First-principles data

## MnHf3N3 [P4/nmm], double counting: following, bands: pbesol, kelvin: 600
PBEsol+DMFT at 600 K results
magnetic-ion PDOS normalized to the total DOS at the poorer DMFT gap edge (0 when the gap is absent or determined by a wide band): 0.00 %

## Hf3NbC4 [R-3m, #166]
r2SCAN+DMFT at 600 K with a fixed double counting results
magnetic-ion PDOS normalized to the total DOS at the poorer DMFT gap edge (0 when the gap is absent or determined by a wide band): 0.00 %

## Zr2MoO6 [P-1, #2]
PBEsol+DMFT at 600 K results
magnetic-ion PDOS normalized to the total DOS at the poorer DMFT gap edge (0 when the gap is absent or determined by a wide band): 75 %

## Ni3Pd4Ga [Im-3m, #229], double counting: fixed, bands: r2scan, kelvin: 600
r2SCAN+DMFT at 600 K with a fixed double counting results
magnetic-ion PDOS normalized to the total DOS at the poorer DMFT gap edge (0 when the gap is absent or determined by a wide band): 0.00 %

## W3MnCo4B4 [Pm], double counting: fixed, bands: r2scan, kelvin: 600
r2SCAN+DMFT at 600 K with a fixed double counting results
magnetic-ion PDOS normalized to the total DOS at the poorer DMFT gap edge (0 when the gap is absent or determined by a wide band): 0.00 %

## VW3 [Fm-3m]
r2SCAN+DMFT at 600 K with a fixed double counting results
magnetic-ion PDOS normalized to the total DOS at the poorer DMFT gap edge (0 when the gap is absent or determined by a wide band): 0.00 %

## LiZnCo4Mo2N8 [P-42m, #111], double counting: fixed, bands: r2scan, kelvin: 600
r2SCAN+DMFT at 600 K with a fixed double counting results
magnetic-ion PDOS normalized to the total DOS at the poorer DMFT gap edge (0 when the gap is absent or determined by a wide band): 0.00 %

## MoO [Pm-3m, #221], double counting: following, bands: r2scan, kelvin: 600
r2SCAN+DMFT at 600 K results
magnetic-ion PDOS normalized to the total DOS at the poorer DMFT gap edge (0 when the gap is absent or determined by a wide band): 0.00 %

## NbVTe4 [P-3m1], double counting: fixed, kelvin: 600
PBEsol+DMFT at 600 K with a fixed double counting results
magnetic-ion PDOS normalized to the total DOS at the poorer DMFT gap edge (0 when the gap is absent or determined by a wide band): 0.00 %

## Ti5Co2Pd13 [P4/m, #83], double counting: fixed, bands: pbesol, kelvin: 600
PBEsol+DMFT at 600 K with a fixed double counting results
magnetic-ion PDOS normalized to the total DOS at the poorer DMFT gap edge (0 when the gap is absent or determined by a wide band): 0.00 %

## BiNb2O6 [C2/m, #12]
PBEsol+DMFT at 600 K results
magnetic-ion PDOS normalized to the total DOS at the poorer DMFT gap edge (0 when the gap is absent or determined by a wide band): 0.00 %

## Cr6SbSe5 [P-62m, #189]
PBEsol+DMFT at 600 K with a fixed double counting results
magnetic-ion PDOS normalized to the total DOS at the poorer DMFT gap edge (0 when the gap is absent or determined by a wide band): 0.00 %
site-averaged persistent magnetic moment μ_Cr in DMFT: 3.94 Bohr magnetons